Calculated properties

We ran r2SCAN+DMFT at 600 K with a fixed double counting on orthorhombic CuSbSe in Pmn2_1, no. 31 and found that its magnetic ions' share of the states at the poorer edge of the gap by DMFT, taken as 0 if there is no gap or a wide band sets it is 0.00 %.

When tetragonal Co8Ir2Pd9Sn in P4/mmm, no. 123 (double counting: fixed, bands: r2scan, kelvin: 600) is calculated with r2SCAN+DMFT at 600 K with a fixed double counting, the magnetic ions' share of the states at the poorer edge of the gap by DMFT, taken as 0 if there is no gap or a wide band sets it is 0.00 %.

We ran r2SCAN+DMFT at 600 K with a fixed double counting on cubic Mn2TiW in Fm-3m, no. 225 (double counting: fixed, bands: r2scan, kelvin: 600) and found that its magnetic ions' share of the states at the poorer edge of the gap by DMFT, taken as 0 if there is no gap or a wide band sets it is 0.00 %.

We ran PBEsol+DMFT at 600 K on cubic perovskite SrNbO3 in Pm-3m (double counting: following, bands: pbesol, kelvin: 600) and found that its magnetic ions' share of the states at the poorer edge of the gap by DMFT, taken as 0 if there is no gap or a wide band sets it is 0.00 %.

We ran r2SCAN+DMFT at 600 K with a fixed double counting on cubic BeCo4Si8 in Pm-3m, no. 221 (double counting: fixed, bands: r2scan, kelvin: 600) and found that its magnetic ions' share of the states at the poorer edge of the gap by DMFT, taken as 0 if there is no gap or a wide band sets it is 0.00 %.

We ran PBEsol+DMFT at 600 K with a fixed double counting on tetragonal InNi6Pd9 in P4/mmm, no. 123 (double counting: fixed, kelvin: 600) and found that its magnetic ions' share of the states at the poorer edge of the gap by DMFT, taken as 0 if there is no gap or a wide band sets it is 0.00 %.

We ran r2SCAN+DMFT at 600 K with a fixed double counting on Mn8Al in Fmmm (double counting: fixed, bands: r2scan, kelvin: 600) and found that its magnetic ions' share of the states at the poorer edge of the gap by DMFT, taken as 0 if there is no gap or a wide band sets it is 0.00 % and its mean lasting moment of the Mn atoms by DMFT is 2.93 μB.

When orthorhombic CoSiV in Pnma, no. 62 is calculated with PBEsol+DMFT at 600 K with a fixed double counting, the magnetic ions' share of the states at the poorer edge of the gap by DMFT, taken as 0 if there is no gap or a wide band sets it is 0.00 %.

We ran r2SCAN+DMFT at 600 K with a fixed double counting on tetragonal Al8CuFe6Pd in P4/mmm, no. 123 and found that its magnetic ions' share of the states at the poorer edge of the gap by DMFT, taken as 0 if there is no gap or a wide band sets it is 0.00 %.

When cubic Cr3Pt in Pm-3n, no. 223 (double counting: fixed, bands: pbesol, kelvin: 600) is calculated with PBEsol+DMFT at 600 K with a fixed double counting, the magnetic ions' share of the states at the poorer edge of the gap by DMFT, taken as 0 if there is no gap or a wide band sets it is 0.00 %.

When NbCr4Al7 in P4/mmm (double counting: fixed, bands: pbesol, kelvin: 600) is calculated with PBEsol+DMFT at 600 K with a fixed double counting, the magnetic ions' share of the states at the poorer edge of the gap by DMFT, taken as 0 if there is no gap or a wide band sets it is 0.00 %.

We ran PBEsol+DMFT at 600 K with a fixed double counting on tetragonal Co2PbPd5SSe in I4mm, no. 107 (double counting: fixed, bands: pbesol, kelvin: 600) and found that its magnetic ions' share of the states at the poorer edge of the gap by DMFT, taken as 0 if there is no gap or a wide band sets it is 0.00 %.

When monoclinic C2HfNb2 in C2/c, no. 15 is calculated with r2SCAN+DMFT at 600 K with a fixed double counting, the magnetic ions' share of the states at the poorer edge of the gap by DMFT, taken as 0 if there is no gap or a wide band sets it is 0.00 %.

We ran r2SCAN+DMFT at 600 K on cubic Al3MoO6 in Ia-3, no. 206 (double counting: following, bands: r2scan, kelvin: 600) and found that its magnetic ions' share of the states at the poorer edge of the gap by DMFT, taken as 0 if there is no gap or a wide band sets it is 84 %.

When cubic AgC12Ca8Fe8La12Sb7 in Fm-3m, no. 225 (double counting: fixed, bands: pbesol, kelvin: 600) is calculated with PBEsol+DMFT at 600 K with a fixed double counting, the magnetic ions' share of the states at the poorer edge of the gap by DMFT, taken as 0 if there is no gap or a wide band sets it is 0.00 %.

We ran r2SCAN+DMFT at 600 K with a fixed double counting on orthorhombic Fe2MnSn3 in Cmmm, no. 65 and found that its magnetic ions' share of the states at the poorer edge of the gap by DMFT, taken as 0 if there is no gap or a wide band sets it is 0.00 %.

We ran r2SCAN+DMFT at 600 K on triclinic Cu2O15V6 in P-1, no. 2 and found that its magnetic ions' share of the states at the poorer edge of the gap by DMFT, taken as 0 if there is no gap or a wide band sets it is 0.00 %.

When CoPd6Te in Fm-3m (j: 0.3, double counting: fixed, bands: pbesol, kelvin: 600) is calculated with PBEsol+DMFT at 600 K with J = 0.3 eV and a fixed double counting, the magnetic ions' share of the states at the poorer edge of the gap by DMFT, taken as 0 if there is no gap or a wide band sets it is 0.00 %.

When BaV4O9 in P4/n (double counting: following, bands: pbesol, kelvin: 600) is calculated with PBEsol+DMFT at 600 K, the magnetic ions' share of the states at the poorer edge of the gap by DMFT, taken as 0 if there is no gap or a wide band sets it is 80 %.

We ran r2SCAN+DMFT at 600 K with a fixed double counting on L10 MnPd in P4/mmm and found that its magnetic ions' share of the states at the poorer edge of the gap by DMFT, taken as 0 if there is no gap or a wide band sets it is 0.00 % and its mean lasting moment of the Mn atoms by DMFT is 3.90 μB.

We ran PBEsol+DMFT at 600 K with a fixed double counting on BaMnIn3 in Pm-3m and found that its magnetic ions' share of the states at the poorer edge of the gap by DMFT, taken as 0 if there is no gap or a wide band sets it is 0.00 %.

When rhombohedral CoMo6Ti in R-3m, no. 166 (double counting: fixed, kelvin: 600) is calculated with PBEsol+DMFT at 600 K with a fixed double counting, the magnetic ions' share of the states at the poorer edge of the gap by DMFT, taken as 0 if there is no gap or a wide band sets it is 0.00 %.

When tetragonal CrNb8S8Ta7 in P4mm, no. 99 (double counting: fixed, bands: pbesol, kelvin: 600) is calculated with PBEsol+DMFT at 600 K with a fixed double counting, the magnetic ions' share of the states at the poorer edge of the gap by DMFT, taken as 0 if there is no gap or a wide band sets it is 0.00 %.

When tetragonal Al5Fe2Rh3 in P4/mmm, no. 123 (double counting: fixed, bands: r2scan, kelvin: 600) is calculated with r2SCAN+DMFT at 600 K with a fixed double counting, the magnetic ions' share of the states at the poorer edge of the gap by DMFT, taken as 0 if there is no gap or a wide band sets it is 0.00 %.